{"formula": "Sr2IrAu3Ga4", "sg": "P-4m2, tetragonal", "xc": "r2SCAN", "energy above the ground-state hull [meV per atom]": 36, "energy of cohesion [eV per atom]": 3.85, "density of states at the Fermi level [per eV per atom]": 0.46, "band-structure Sommerfeld coefficient γ_band [mJ/(mol K²)]": 10.8, "crystallographic density D_x [g/cm³]": 10.01, "formation energy E_f calculated with spin–orbit coupling (SOC) [eV per atom]": -0.628}
{"formula": "MoRu2", "sg": "C2/m, monoclinic", "xc": "r2SCAN, harmonic", "edge wavenumber ratio ν_high/ν_low for the first gap in the r2SCAN lattice vibration spectrum (1 in the absence of a gap)": 1, "r2SCAN ZPE [meV per atom]": 32.6, "r2SCAN phonon entropy S_ph(298 K) [J/(mol K)]": 92.4}
{"formula": "GdRuGe", "sg": "Pnma", "xc": "r2SCAN", "energy above the ground-state hull [meV per atom]": 18, "energy of cohesion [eV per atom]": 5.44, "density of states at the Fermi level [per eV per atom]": 0.60, "band-structure Sommerfeld coefficient γ_band [mJ/(mol K²)]": 4.23, "crystallographic density D_x [g/cm³]": 9.67}
{"formula": "L12 Pt3In", "sg": "Pm-3m, cubic", "experiment": "Sommerfeld coefficient 8.28 mJ/(mol K²) (Cu3Au type)", "xc": "r2SCAN", "Δ_SC [meV]": 0.046, "superconducting London penetration depth [nm]": 47, "coherence length ξ [nm]": 1400, "electronic heat capacity coefficient renormalised by electron-phonon coupling [mJ/(K² mol of formula units)]": 11, "sum of the spin-up and spin-down DOS at the Fermi energy [per eV per atom]": 0.81, "ħΩ_p [eV]": 5.0}
{"formula": "NbO", "sg": "Pm-3m", "case": "+0.5% uniaxial strain along [111]", "experiment": "unstrained NbO (ordered defect NaCl, Pm-3m): Sommerfeld coefficient 2.48 mJ/(mol K²)", "xc": "PBEsol+DMFT", "electronic specific heat coefficient [mJ/(mol K²)]": 2.588}
{"formula": "V4Ni5", "sg": "I4/mmm, tetragonal", "xc": "PBEsol+DMFT at 600 K with a fixed double counting", "magnetic-ion contribution to the states at the poorer edge of the DMFT gap (0 if there is no gap or a wide band sets it) [%]": 0.00, "electronic heat capacity coefficient by DMFT [mJ/(mol K²)]": 32.4}
{"formula": "ZnMnF6", "sg": "R-3, rhombohedral", "xc": "r2SCAN+U", "phonon contribution to the entropy (T = 50 K) [J/(mol K)]": 11.2, "phonon contribution to the entropy (T = 100 K) [J/(mol K)]": 44.8, "phonon contribution to the entropy (T = 200 K) [J/(mol K)]": 116.0, "phonon contribution to the entropy (T = 298 K) [J/(mol K)]": 174.4, "phonon contribution to the entropy (T = 600 K) [J/(mol K)]": 297.6, "phonon contribution to the entropy (T = 1000 K) [J/(mol K)]": 396.0}
{"formula": "GdPd2Au3", "sg": "Imm2, orthorhombic", "xc": "r2SCAN", "energy above the ground-state hull [meV per atom]": 0.0, "energy of cohesion [eV per atom]": 4.37, "density of states at the Fermi level [per eV per atom]": 0.21, "band-structure Sommerfeld coefficient γ_band [mJ/(mol K²)]": 3.00, "crystallographic density D_x [g/cm³]": 14.33, "formation energy E_f calculated with spin–orbit coupling (SOC) [eV per atom]": -0.629}
{"formula": "Hf5Ru4Cu", "sg": "P4/mmm, tetragonal", "xc": "r2SCAN", "energy above the ground-state hull [meV per atom]": 20, "energy of cohesion [eV per atom]": 6.80, "density of states at the Fermi level [per eV per atom]": 0.33, "band-structure Sommerfeld coefficient γ_band [mJ/(mol K²)]": 7.8, "crystallographic density D_x [g/cm³]": 13.39, "formation energy E_f calculated with spin–orbit coupling (SOC) [eV per atom]": -0.715}
{"formula": "La2Ag3Al5", "sg": "P-4m2, tetragonal", "xc": "r2SCAN", "energy above the ground-state hull [meV per atom]": 87, "energy of cohesion [eV per atom]": 3.79, "density of states at the Fermi level [per eV per atom]": 0.54, "band-structure Sommerfeld coefficient γ_band [mJ/(mol K²)]": 12.8, "crystallographic density D_x [g/cm³]": 5.67}
{"formula": "Sr6BiFe(BO3)6", "sg": "R-3", "xc": "r2SCAN+U", "Cv (T = 50 K) [J/(mol K)]": 112, "Cv (T = 100 K) [J/(mol K)]": 275, "Cv (T = 200 K) [J/(mol K)]": 451, "Cv (T = 298 K) [J/(mol K)]": 550, "Cv (T = 600 K) [J/(mol K)]": 694, "Cv (T = 1000 K) [J/(mol K)]": 755}
{"formula": "TaVCr", "sg": "Imma", "xc": "r2SCAN", "energy above the ground-state hull [meV per atom]": 0.0, "energy of cohesion [eV per atom]": 5.47, "density of states at the Fermi level [per eV per atom]": 0.44, "band-structure Sommerfeld coefficient γ_band [mJ/(mol K²)]": 3.12, "crystallographic density D_x [g/cm³]": 11, "formation energy E_f calculated with spin–orbit coupling (SOC) [eV per atom]": -0.105}
{"formula": "V4AlC2P", "sg": "P-6m2, hexagonal", "xc": "PBEsol+DMFT", "electronic specific heat coefficient [mJ/(mol K²)]": 8.152}
{"formula": "Na2PtCuAl4Ge2", "sg": "I4/mmm, tetragonal", "xc": "r2SCAN, quasi-harmonic to first order, at constant pressure, with the electrons' part, if any", "C_P (r²SCAN, T = 300 K) [J/(mol K)]": 237}
{"formula": "VFeCoNi", "sg": "Pmmm", "xc": "PBEsol+DMFT", "electronic specific heat coefficient [mJ/(mol K²)]": 23.428}
{"formula": "SrRhPdSb2", "sg": "P4/nmm", "xc": "r2SCAN", "energy above the ground-state hull [meV per atom]": 0.0, "energy of cohesion [eV per atom]": 4.11, "density of states at the Fermi level [per eV per atom]": 0.48, "band-structure Sommerfeld coefficient γ_band [mJ/(mol K²)]": 5.60, "crystallographic density D_x [g/cm³]": 7.90, "formation energy E_f calculated with spin–orbit coupling (SOC) [eV per atom]": -0.819}